Formula, Symmetry, Theory, Result
BaAuSn3, I4mm, DFT-r2SCAN, "plasma frequency ω_p 4.5 eV; v_F,rms 0.98 ×10⁶ m/s; density of states at the Fermi level for both spins 0.23 per eV per atom; λ_ep 0.31; electron–phonon transport coupling constant λ_tr 0.33; energy below which phonons contribute 50% of the transport coupling constant λ_tr 8.4 meV"
InAg2Sc, Fm-3m, DFT-r2SCAN, "plasma frequency ω_p 4.7 eV; v_F,rms 0.63 ×10⁶ m/s; density of states at the Fermi level for both spins 0.41 per eV per atom; λ_ep 0.34; electron–phonon transport coupling constant λ_tr 0.39; energy below which phonons contribute 50% of the transport coupling constant λ_tr 7.9 meV"
Ba3Al2Si2, Immm, DFT-r2SCAN, ω_p (E ∥ a) 3.0 eV; plasma energy ħω_p in the b direction 2.0 eV; Drude plasma energy ħω_p in the c direction 0.62 eV
Ta3SnS6, P6_3/mcm, PBEsol with spin–orbit coupling, "plasma frequency ω_p 2.3 eV; v_F,rms 0.41 ×10⁶ m/s; density of states at the Fermi level for both spins 0.26 per eV per atom; λ_ep 0.27; electron–phonon transport coupling constant λ_tr 0.27; energy below which phonons contribute 50% of the transport coupling constant λ_tr 16 meV"